With r²SCAN, we obtain for Sc3O2F5 [Pnma] (at 600 K) an intragrain lattice thermal conductivity along a for a grain size of 100 nm of 3.3 W/mK, a grain-interior phonon thermal conductivity parallel to b at 100 nm grain size of 2.0 W/mK and a c-axis lattice thermal conductivity of a single 100 nm grain of 2.4 W/mK. With r2SCAN+U, we obtain for NiHfF6 [R-3] (at 600 K) an intragrain lattice thermal conductivity along a for a grain size of 100 nm of 1.9 W/mK, a grain-interior phonon thermal conductivity parallel to b at 100 nm grain size of 1.9 W/mK and a c-axis lattice thermal conductivity of a single 100 nm grain of 2.4 W/mK. Calculations on NiO$_{4}$PtZn [Imma, no. 74] (300 K) with r2SCAN+U yield an intragrain lattice thermal conductivity along a for a grain size of 100 nm of 10 W/mK, a grain-interior phonon thermal conductivity parallel to b at 100 nm grain size of 18 W/mK and a c-axis lattice thermal conductivity of a single 100 nm grain of 9.9 W/mK. With r²SCAN, we obtain for SrZrSi2O7 [C2] (at 300 K) an intragrain lattice thermal conductivity along a for a grain size of 100 nm of 3.2 W/mK, a grain-interior phonon thermal conductivity parallel to b at 100 nm grain size of 2.0 W/mK and a c-axis lattice thermal conductivity of a single 100 nm grain of 3.5 W/mK.